Simulation summary

At the r2SCAN level, SnSrRb₂Te₄ [I4̄2m] shows an average volume per atom of 39.8 Å^3/atom. At the r2SCAN level, CdHg₄Se₂Te₃ [Imm2] (+0.5% biaxial strain in the (010) plane) shows a lattice parameter a of 4.576 angstrom, a lattice parameter b of 4.533 angstrom, a unit-cell parameter c of 31.91 angstrom, a theoretical density of 7.303 g/cm³, a mean nearest-neighbour distance of 2.767 angstrom and a distance from mercury to the closest atom in its first coordination shell of 2.703 angstrom. According to r2SCAN, ScHfNi4 [F-43m] has a Sc 3d orbital occupancy per atom of 2.0, a Sc 3d-band center vs. EF (occupied states) of -2.45 eV, a Hf 5d orbital occupancy per atom of 3.2, a Hf 5d-band center vs. EF (occupied states) of -2.73 eV, a Ni 3d orbital occupancy per atom of 8.8 and a Ni 3d-band center vs. EF (occupied states) of -2.22 eV. At the r2SCAN+D3(BJ) level, Pt₂ZrS₂Se₄ [P3m1] (remark: doubtful: the gap is so narrow that the bands may be crossed or inverted) shows a calculated energy gap of 0.02 eV. At the r2SCAN level, AlAgCa₂ [P2₁/m] shows a spectral reflectance R(λ) at 450 nm of 63 %, a spectral reflectance R(λ) at 550 nm of 70 %, a spectral reflectance R(λ) at 633 nm of 72 % and a spectral reflectance R(λ) at 650 nm of 73 %. At the r2SCAN level, Ga₃Cr₂Si [P4mm] shows a largest atomic magnetic moment of 3.17 μ_B, a magnetization of 0.09 T and a Fermi-level spin polarization magnitude of 30 %. At the r2SCAN level, AgK₆F₁₂ [R3̄] shows an average net Bader charge per K atom of 0.90 e, an average net Bader charge per Ag atom of 1.57 e and an average net Bader charge per F atom of -0.58 e. According to r2SCAN, ε-VO₅P [Cc] (at 300 K) has a wavenumber below which modes carry 50% of the heat in a polycrystal with 100 nm grains of 90 1/cm and a wavenumber below which modes carry 90% of the heat in a polycrystal with 100 nm grains of 356 1/cm. At the r2SCAN+rVV10 with HSE06 band edges level, Li on Zn's site in CdZnTe2 [Cm] (site 2a at 0.49 0 0.49, in the growth that favours it most) shows a ΔEf(q = +1) with the Fermi energy at the VBM of 1.29 eV, a ΔEf(q = 0) with the Fermi energy at the VBM of 0.81 eV and a ΔEf(q = -1) with the Fermi energy at the VBM of 0.85 eV. At the r2SCAN+rVV10 level, (HfO₂)₀.₆₆₃(SiO₂)₀.₂₃₂(Al₂O₃)₀.₁₀₅ glass (remark: a learned potential made the glass) shows a mass per unit volume of 6.86 g/cm³. According to r2SCAN with HSE06 band edges, Cl substituting for O in benitoite-type BaSi₄O₉ (site 12l at 0.11 0.44 0.11, in the growth that favours it most) has a ΔEf(q = 0) with the Fermi energy at the VBM of 4.21 eV and a ΔEf(q = -1) with the Fermi energy at the VBM of 8.23 eV. According to r2SCAN, In₅MnZr [P4/mmm] has a minimum manganese–indium bond distance d_min of 2.75 angstrom, a closest In–In contact distance of 3.11 angstrom and a minimum zirconium–indium bond distance d_min of 3.18 angstrom. At the r2SCAN+rVV10 level, ordered HgTe₀.₅S₀.₅ [P4̄m2] shows a theoretical density of 7.76 g/cm³. According to r2SCAN+U, mawbyite (PbFe₂As₂O₁₀H₂) has an rms atomic displacement of lead per Cartesian direction at 0 K of 0.039 angstrom, an rms atomic displacement of iron per Cartesian direction at 0 K of 0.042 angstrom, an rms atomic displacement of hydrogen per Cartesian direction at 0 K of 0.134 angstrom, an rms atomic displacement of arsenic per Cartesian direction at 0 K of 0.035 angstrom and an rms atomic displacement of oxygen per Cartesian direction at 0 K of 0.060 angstrom. According to PET-OMAD-S (machine-learned potential), Cd₄RhSc [F4̄3m] has a bulk modulus B0 of 108 GPa. At the r2SCAN+rVV10 level, Bi₂TlK₃Se₆ [C2/m] shows an average volume per atom of 29.5 Å^3/atom. According to r2SCAN, Ga₃V₁₂Ge [Pmmm] has an electric field gradient (EFG) Vzz at germanium nuclei of 0.77 ×10²¹ V/m², an asymmetry parameter η of the Ge EFG tensor of 0.86, a magnitude of the Ge quadrupole coupling constant of 3.65 MHz and a highest NQR transition frequency for Ge of 0.570 MHz. According to HISS, VAgCs₂S₄ [Fddd] (on the r2SCAN+rVV10 structure) has a calculated energy gap of 2.77 eV. According to strained cells' stresses (r2SCAN+rVV10), ordered Mg₀.₅Hg₀.₅Se [I4̄2d] (temperature: 300, bands: hse06, carriers: holes, doping: 19) has a P-wave modulus M as provided to AMSET of 71 GPa. At the r2SCAN with HSE06 band edges level, Cl on O's site in La3GaO6 [Cmc21] (site 4a at 0 0.45 0.7) shows an ε(-1/+1) − Ev of 4.13 eV and an Ec − ε(-1/+1) of 1.35 eV. At the r2SCAN level, K2Hf3OF12 [R-3m] (at 600 K) shows a wavenumber below which modes carry 50% of the heat in a polycrystal with 100 nm grains of 55 1/cm and a wavenumber below which modes carry 90% of the heat in a polycrystal with 100 nm grains of 171 1/cm. According to HSE06, the vacancy-vacancy pair (V_Ga–V_P) in GaP has a metastable ε(-1/0) − Ev of 1.18 eV, a metastable Ec − ε(-1/0) of 1.05 eV, a metastable ε(-2/-1) − Ev of 0.81 eV and a metastable Ec − ε(-2/-1) of 1.43 eV. At the r2SCAN level, InAg₂BSe₄ [I4̄] (at 300 K) shows a third-order force as a percentage of the second-order force for classical thermal displacements of 20, a % of heat-carrying phonon scattering from 4ph processes of 28 and a percentage contribution of tunneling to thermal conductivity of 26. According to r2SCAN+rVV10 shifted to the HSE06 gap, UTl₂GeS₄ [P2/m] has a calculated excess of the optical onset over the energy gap of 0.78 eV, a lowest photon energy with direct absorption coefficient α_dir ≥ 10 μm⁻¹ of 2.62 eV, a 589 nm absorption coefficient due to k-conserving transitions of 0.28 per μm and an ideal PCE at 0.5 μm absorber thickness (direct transitions only) of 11.7 %. According to r2SCAN, CuPdSr [P6̄m2] has a bulk modulus B0 of 61 GPa. At the r2SCAN shifted to the HSE06 gap level, Cs₂Te₄O₉ [I4̄2d] shows a refractive index n (λ → ∞) of 1.96, a high-frequency dielectric constant of 3.86, an index of refraction n for 589 nm light of 2.03, a double refraction at long wavelengths of 0.007, a refractive-index anisotropy at 589 nm of 0.008 and an Abbe coefficient of 21. At the r2SCAN level, Hf₄CO [I4₁md] shows a CIELAB lightness of 71, an a* (CIELAB colour) of 1, a CIE 1976 b* coordinate of 3 and a C* (CIELAB color) of 3. At the r2SCAN level, PtRhMo [Imm2] shows a CIELAB lightness of 85, an a* (CIELAB colour) of 0.00, a CIE 1976 b* coordinate of -3 and a C* (CIELAB color) of 3. At the SevenNet-0 (machine-learned potential) level, RbLi2Sb [Amm2] shows a ΔHf of -0.52 eV/atom. At the HSE06 level, Zn₂LaCsCl₈ [R3̄] shows a calculated minimum direct band gap of 5.35 eV and a calculated SOC-corrected band gap of 5.17 eV. At the r2SCAN+rVV10 level, Ag₂CeLaSb₄ [P4mm] shows a magnetization of 0.043 T and a spin polarization at the Fermi level of 43 %. According to HSE06, ordered Si₂.₂₅Ge₀.₇₅N₄ [P1] (remark: doubtful: it includes the strain energy of another functional's geometry) has an energy of mixing ΔE_mix (reference states: Si₃N₄ and Ge₃N₄, both in space group P31c) of 4.082 meV atom⁻¹.